- Hf<sub>2</sub>ZrPt<sub>4</sub>Sb<sub>4</sub> [#121], at 600 K: r2SCAN meta-GGA cubic forces at classical thermal displacements percent of harmonic 21, four phonon percent of heat carrying phonons scattering 6, tunnelling percent of conductivity 3
- Ac<sub>2</sub>Si<sub>2</sub>O<sub>7</sub>(010) [#14]: r2SCAN meta-GGA surface energy 0.93 J/m²
- Y<sub>3</sub>ScS<sub>6</sub> [#148]: r2SCAN meta-GGA hole mass (in the ab plane) 1.1 m_e, hole mass (along c) 1.4 m_e
- BiNbOF<sub>6</sub> [#39]: r²SCANh theoretical least direct gap 4.64 eV, density 5.10 g/cm³
- ordered Mg<sub>0.5</sub>Hg<sub>0.5</sub>O [#166]: DFT (PBEsol) elastic constant C13 58.32 GPa, elastic constant C33 414.5 GPa, elastic constant C44 3.87 GPa, Poisson's ratio (Hill average) 0.377
- NiRuAl3 [Cmmm], 1 + 1 superlattice: BEEF-vdW formation energy -0.58 eV per atom
- RuRh<sub>3</sub>Co<sub>2</sub> [#156]: PBEsol+DMFT largest lasting moment of a d shell in the paramagnet 1.030 μB, largest instantaneous moment of a d shell 1.741 μB, mass enhancement of the quasiparticles 1.927
- hexagonal BaTiO<sub>3</sub> [#194], Ba<sub>i</sub> defect: r²SCAN with HSE06 band edges (remark: The perfect crystal gains by a distortion that a defect or a carrier set off in another calculation, so it is probably unstable at 0 K, and these numbers are for the undistorted form) unpaired electrons (charge +2) 0.00, unpaired electrons (charge +1) 1
- Sc<sub>3</sub>MnPd<sub>2</sub> [#47]: r2SCAN meta-GGA log moment slope with log volume 0.63, hydrostatic bulk modulus 93.9 GPa
- AuCu3-type PuPd<sub>3</sub> [#221]: r2SCAN meta-GGA formation energy -0.71 eV per atom
- diamond-cubic Ge, sodium diffusing interstitially, charge state +1: RPA+ on HSE06's orbitals migration barrier (in all three dimensions) 0.97 eV
- Ti<sub>2</sub>O<sub>3</sub>F<sub>2</sub> [#141]: HSE06 hybrid DFT theoretical least direct gap 4.05 eV
- I4<sub>1</sub>/amd MoB (001)/Fm-3m KCl (100): r²SCAN+rVV10 shortest distance across 2.85 Å, interface dipole 2.17 eV
- Li<sub>6</sub>Co<sub>2</sub>O<sub>7</sub> [#2]: r²SCAN+U Neel temperature 20 K, mean field temperature 43 K, Curie Weiss temperature -0.94 K, magnon bandwidth 32 meV, fastest magnon speed 7.8 km/s, slowest magnon speed 2.3 km/s
- CaPtAl<sub>6</sub> [#123]: r2SCAN meta-GGA mean Bader charge (Ca) 1.36 e, mean Bader charge (Al) 0.55 e
- HfVSe2S2 [P3m1], 4 + 4 superlattice: HSE06+D3(BJ) magnetic moment 0.17 μB per atom